r2SCAN+rVV10 gives monoclinic MnSbSe4 (space group C2/m) a sliding energy barrier of 1.58 meV/Å^2 and a sliding energy barrier (higher value if there are two interlayer gaps) of 1.58 meV/Å^2.

rev-vdW-DF2 gives rhombohedral CCl2Hf2 (space group R-3m) a sliding energy barrier of 1.05 meV/Å^2 and a sliding energy barrier (higher value if there are two interlayer gaps) of 1.05 meV/Å^2.

r2SCAN+rVV10 predicts that trigonal Ga4In10Se21 (space group P31c) has a sliding energy barrier of 0.87 meV/Å^2.